CuAu-ordered copper indium selenide (CuInSe2)
functional: DFT (PBEsol)
wavenumber of the lowest-lying optical phonon at the Brillouin zone centre (negative if imaginary): 49.93 1/cm
isotropically averaged linear thermal expansion coefficient (TEC) at room temperature: 6.940 ppm/°C
Grüneisen constant γ at room temperature: 0.802
isobaric heat capacity at room temperature: 96.00 J/(mol K)
S(298.15 K): 158.40 J/(mol K)
measured: CuInSe2 (I-42d): standard entropy = 163 J/(mol K) (298 K, EMF); CuInSe2 (chalcopyrite, I-42d): linear thermal expansion coefficient = 6.6 10⁻⁶/K (300 K)

amorphous Al32Ge7Te61 oxide
functional: r2SCAN+rVV10
remark: a learned potential made the glass
vibrational entropy at room temperature: 2.53 k_B per atom
ZPVE: 71.4 meV atom⁻¹

silver metatitanate (Ag2TiO3) (C2/c, No. 15)
functional: PBEsol, harmonic
upper bound over lower bound of the lowest phononic bandgap from DFT-PBEsol (taken as 1 without a gap): 1
phonon zero-point energy (ZPE) with the PBEsol functional: 51.4 meV atom⁻¹
S_vib (298 K, PBEsol): 173.4 J/(mol K)

TaNb₄V (P4/mmm, No. 123)
functional: DFT (r2SCAN)
hull distance: 54 meV atom⁻¹
atomization energy per atom: 6.37 eV per atom
electronic density of states at the Fermi level N(EF): 1.22 per eV per atom
γ_band: 17.28 mJ/(mol K²)
crystallographic density Dx: 9.55 g cm⁻³
formation energy E_f calculated with spin–orbit coupling (SOC): 0.018 eV per atom

Cr₂ZrS₄ (C2/m, No. 12)
functional: DFT (r2SCAN)
hull distance: 47 meV atom⁻¹
atomization energy per atom: 4.76 eV per atom
electronic density of states at the Fermi level N(EF): 0.43 per eV per atom
γ_band: 7.07 mJ/(mol K²)
crystallographic density Dx: 4.13 g cm⁻³

K3ScP2 (Ibam)
functional: r2SCAN+rVV10
CV,m at 50 K: 53.4 J/(mol K)
CV,m at 100 K: 99.6 J/(mol K)
CV,m at 200 K: 132.0 J/(mol K)
CV,m at 298 K: 141.0 J/(mol K)
CV,m at 600 K: 147.6 J/(mol K)
CV,m at 1000 K: 148.8 J/(mol K)

MnVSbO₆ (Pbcn, No. 60)
functional: r2SCAN+U
CV,m at 50 K: 16.2 J/(mol K)
CV,m at 100 K: 59.4 J/(mol K)
CV,m at 200 K: 126.0 J/(mol K)
CV,m at 298 K: 163.8 J/(mol K)
CV,m at 600 K: 205.2 J/(mol K)
CV,m at 1000 K: 216.9 J/(mol K)

Co₂Ni₃ (C2/m, No. 12)
functional: DFT (r2SCAN)
hull distance: 110 meV atom⁻¹
atomization energy per atom: 4.59 eV per atom
electronic density of states at the Fermi level N(EF): 0.99 per eV per atom
γ_band: 11.60 mJ/(mol K²)
crystallographic density Dx: 9.06 g cm⁻³
measured: Co0.4Ni0.6 (alloy, Fm-3m): density = 9 g/cm³ (film, electrodeposited)

scandium digermanide (ScGe2) (Cmcm, No. 63)
functional: DFT (r2SCAN)
hull distance: 21 meV atom⁻¹
atomization energy per atom: 4.50 eV per atom
electronic density of states at the Fermi level N(EF): 0.37 per eV per atom
γ_band: 2.61 mJ/(mol K²)
crystallographic density Dx: 5.72 g cm⁻³

Sr3NbO6 (P21/c)
functional: DFT (r2SCAN)
hull distance: 93 meV atom⁻¹
atomization energy per atom: 5.80 eV per atom
electronic density of states at the Fermi level N(EF): 0.31 per eV per atom
γ_band: 7.3 mJ/(mol K²)
crystallographic density Dx: 4.92 g cm⁻³

Sc₂MoRu₅B₂ (P4/mbm, No. 127)
functional: DFT (r2SCAN)
hull distance: 0.0 meV atom⁻¹
atomization energy per atom: 6.30 eV per atom
electronic density of states at the Fermi level N(EF): 0.57 per eV per atom
γ_band: 13.5 mJ/(mol K²)
crystallographic density Dx: 8.88 g cm⁻³

Cu₃ZnAl₂ (P4/mmm, No. 123)
functional: DFT (r2SCAN)
hull distance: 24 meV atom⁻¹
atomization energy per atom: 3.57 eV per atom
electronic density of states at the Fermi level N(EF): 0.19 per eV per atom
γ_band: 2.76 mJ/(mol K²)
crystallographic density Dx: 6.75 g cm⁻³

W₅NbRh₂ (P4̄m2, No. 115)
functional: PBEsol+DMFT
Sommerfeld coefficient: 22.160 mJ/(mol K²)

ordered Ba₀.₅Sr₀.₅Mg₅ (Pmmm, No. 47)
functional: DFT (r2SCAN)
hull distance: 19 meV atom⁻¹
atomization energy per atom: 1.81 eV per atom
electronic density of states at the Fermi level N(EF): 0.56 per eV per atom
γ_band: 7.86 mJ/(mol K²)
crystallographic density Dx: 2.27 g cm⁻³

VRhIr₂ (Ama2, No. 40)
functional: DFT (r2SCAN)
hull distance: 0.0 meV atom⁻¹
atomization energy per atom: 6.61 eV per atom
electronic density of states at the Fermi level N(EF): 0.41 per eV per atom
γ_band: 3.88 mJ/(mol K²)
crystallographic density Dx: 16.37 g cm⁻³
formation energy E_f calculated with spin–orbit coupling (SOC): -0.520 eV per atom

La₂Ag₃Zn₄Al (P4̄m2, No. 115)
functional: DFT (r2SCAN)
hull distance: 61 meV atom⁻¹
atomization energy per atom: 2.89 eV per atom
electronic density of states at the Fermi level N(EF): 0.67 per eV per atom
γ_band: 15.9 mJ/(mol K²)
crystallographic density Dx: 7.11 g cm⁻³

PrY₃S₆ (P2₁/m, No. 11)
functional: DFT (r2SCAN)
lattice vibrational entropy at 50 K: 25 J/(mol K)
lattice vibrational entropy at 100 K: 91 J/(mol K)
lattice vibrational entropy at 200 K: 214 J/(mol K)
lattice vibrational entropy at 298 K: 302 J/(mol K)
lattice vibrational entropy at 600 K: 469 J/(mol K)
lattice vibrational entropy at 1000 K: 595 J/(mol K)

CuHg₂GaS₄ (I4̄, No. 82)
functional: PET-OMAD-S (machine-learned potential)
wavenumber of the lowest-lying optical phonon at the Brillouin zone centre (negative if imaginary): 35.38 1/cm
isotropically averaged linear thermal expansion coefficient (TEC) at room temperature: 5.269 ppm/°C
Grüneisen constant γ at room temperature: 0.615
isobaric heat capacity at room temperature: 184.72 J/(mol K)
S(298.15 K): 294.72 J/(mol K)

MgIrNiGa (F4̄3m, No. 216)
functional: PBEsol+DMFT
Sommerfeld coefficient: 5.012 mJ/(mol K²)

CoRh₄ (R3̄m, No. 166)
functional: DFT (r2SCAN)
hull distance: 42 meV atom⁻¹
atomization energy per atom: 5.27 eV per atom
electronic density of states at the Fermi level N(EF): 1.20 per eV per atom
γ_band: 14.15 mJ/(mol K²)
crystallographic density Dx: 11.76 g cm⁻³

La₂Co₃Sn₅ (Ibam, No. 72)
functional: DFT (r2SCAN)
hull distance: 79 meV atom⁻¹
atomization energy per atom: 4.20 eV per atom
electronic density of states at the Fermi level N(EF): 0.54 per eV per atom
γ_band: 12.8 mJ/(mol K²)
crystallographic density Dx: 7.92 g cm⁻³
formation energy E_f calculated with spin–orbit coupling (SOC): -0.370 eV per atom

PrPd2In (Fm-3m), on the lattice of PrAg2In
functional: PBEsol+DMFT
Sommerfeld coefficient: 5.532 mJ/(mol K²)

Nb₂Te₂Se (C2/m, No. 12)
functional: DFT (r2SCAN)
hull distance: 30 meV atom⁻¹
atomization energy per atom: 4.68 eV per atom
electronic density of states at the Fermi level N(EF): 0.32 per eV per atom
γ_band: 3.70 mJ/(mol K²)
crystallographic density Dx: 7.30 g cm⁻³
formation energy E_f calculated with spin–orbit coupling (SOC): -0.685 eV per atom

HfRhAu₂ (Pmmn, No. 59)
functional: DFT (r2SCAN)
hull distance: 10 meV atom⁻¹
atomization energy per atom: 5.29 eV per atom
electronic density of states at the Fermi level N(EF): 0.46 per eV per atom
γ_band: 4.36 mJ/(mol K²)
crystallographic density Dx: 16.64 g cm⁻³
formation energy E_f calculated with spin–orbit coupling (SOC): -0.650 eV per atom

KZn4AsP2 (R-3m)
functional: DFT (r2SCAN)
lattice vibrational entropy at 50 K: 41.6 J/(mol K)
lattice vibrational entropy at 100 K: 112.0 J/(mol K)
lattice vibrational entropy at 200 K: 219.2 J/(mol K)
lattice vibrational entropy at 298 K: 291.2 J/(mol K)
lattice vibrational entropy at 600 K: 425.6 J/(mol K)
lattice vibrational entropy at 1000 K: 526.4 J/(mol K)

Rb₄Np₃HfS₈ (R3̄m, No. 166)
functional: r2SCAN+rVV10
hull distance: 30 meV atom⁻¹
atomization energy per atom: 4.93 eV per atom
electronic density of states at the Fermi level N(EF): 0.17 per eV per atom
γ_band: 6.4 mJ/(mol K²)
crystallographic density Dx: 5.71 g cm⁻³
formation energy E_f calculated with spin–orbit coupling (SOC): -1.778 eV per atom

Zr2Zn2Sn (P-62m)
functional: PET-MAD, harmonic, at constant volume, on a structure that the potential relaxed and DFT didn't
lattice specific heat Cv at 298 K (harmonic phonons, ML potential): 119.5 J/(mol K)

Hf₄Fe₃Rh (Pmmm, No. 47)
functional: DFT (r2SCAN)
hull distance: 45 meV atom⁻¹
atomization energy per atom: 5.95 eV per atom
electronic density of states at the Fermi level N(EF): 0.43 per eV per atom
γ_band: 8.08 mJ/(mol K²)
crystallographic density Dx: 12.77 g cm⁻³
formation energy E_f calculated with spin–orbit coupling (SOC): -0.350 eV per atom

Rb₂PaUTe₄ (P2/m, No. 10)
functional: r2SCAN+rVV10
hull distance: 8 meV atom⁻¹
atomization energy per atom: 4.26 eV per atom
electronic density of states at the Fermi level N(EF): 0.29 per eV per atom
γ_band: 5.36 mJ/(mol K²)
crystallographic density Dx: 6.34 g cm⁻³
formation energy E_f calculated with spin–orbit coupling (SOC): -1.170 eV per atom

ScZrRuFe (F4̄3m, No. 216), (110) surface plane, 6.7 Å thick
functional: PBEsol+DMFT
Sommerfeld coefficient: 49.32 mJ/(mol K²)

SrPd2ZnAl (I-4m2)
functional: DFT (r2SCAN)
hull distance: 68 meV atom⁻¹
atomization energy per atom: 3.66 eV per atom
electronic density of states at the Fermi level N(EF): 0.39 per eV per atom
γ_band: 4.60 mJ/(mol K²)
crystallographic density Dx: 6.52 g cm⁻³

Pd₅Pt₆Ag (Immm, No. 71)
functional: DFT (r2SCAN)
hull distance: 24 meV atom⁻¹
atomization energy per atom: 4.81 eV per atom
electronic density of states at the Fermi level N(EF): 1.57 per eV per atom
γ_band: 44.3 mJ/(mol K²)
crystallographic density Dx: 16.45 g cm⁻³
formation energy E_f calculated with spin–orbit coupling (SOC): -0.026 eV per atom